Q: What does r2SCAN give for Si at the Zn position (Si_{Zn}) in a-Zn₂₀Sn₂₀O₆₀ (site-averaged, EF at the VBM, chemical potentials referenced to elemental Si and hcp Zn) (remark: the same calculation in HSE06 failed its lab check; a learned potential made the glass; only 3 of 6 sites gave a value)?
A: The E_f (q = 0) is -2.13 eV.

Task: estimate the r2SCAN result for Sn at the Si position (Sn_{Si}) in a-Si₄₂.₈₆N₅₇.₁₄ (at.%) (site average, EF − EV = 0, elemental references: α-Sn, Si) (remark: the same calculation in HSE06 failed its lab check in oxides; a learned potential made the glass).
Answer: E_f (q = +1) 4.30 eV, E_f (q = 0) 4.18 eV, E_f (q = -1) 6.21 eV and E_f (q = -2) 8.02 eV

Q: What does r2SCAN give for interstitial Li in amorphous La2O3 (mean over sites, Fermi level at the valence band's top, against bcc Li) (remark: the same calculation in HSE06 failed its lab check; a learned potential made the glass)?
A: The E_f (q = +1) is -3.19 eV and the E_f (q = 0) is 0.24 eV.

Q: What does r2SCAN give for interstitial N in amorphous ZrO2 (mean over sites, Fermi level at the valence band's top, against N2 molecules) (remark: the same calculation in HSE06 failed its lab check; a learned potential made the glass)?
A: The E_f (q = +1) is 1.84 eV, the E_f (q = 0) is 3.49 eV, the E_f (q = -1) is 5.23 eV, the E_f (q = -2) is 7.93 eV and the E_f (q = -3) is 9.70 eV.

Task: estimate the r2SCAN result for F on O's site in amorphous Al2SiO5 (mean over sites, Fermi level at the valence band's top, against F2 molecules and O2 molecules) (remark: the same calculation in HSE06 failed its lab check; a learned potential made the glass).
Answer: E_f (q = +1) -1.44 eV, E_f (q = 0) 2.44 eV and E_f (q = -1) 5.04 eV

Q: What does r2SCAN give for an interstitial Na atom (Naᵢ) in a-Ta₂₈.₅₇O₇₁.₄₃ (averaged over sites, EF = E_VBM, μ_Na from bcc Na) (remark: the same calculation in HSE06 failed its lab check; a learned potential made the glass)?
A: The E_f (q = +1) is -4.77 eV and the E_f (q = 0) is -1.06 eV.

Task: estimate the r2SCAN result for Mo at the Si position (Mo_{Si}) in a-Si₃₆.₃₆N₁₈.₁₈O₄₅.₄₅ (site average, Fermi energy at the valence-band edge, relative to body-centred cubic molybdenum and elemental silicon) (remark: the same calculation in HSE06 failed its lab check in oxides; a learned potential made the glass).
Answer: E_f (q = +2) 3.15 eV, E_f (q = +1) 2.51 eV, E_f (q = 0) 3.83 eV and E_f (q = -1) 6.96 eV

Q: What does HSE06 give for interstitial O in amorphous Nb2O5 (mean over sites, Fermi level at the valence band's top, against O2 molecules) (remark: this method failed its lab check; a learned potential made the glass)?
A: The E_f (q = +1) is -0.84 eV, the E_f (q = 0) is 0.87 eV, the E_f (q = -1) is 3.52 eV and the E_f (q = -2) is 4.91 eV.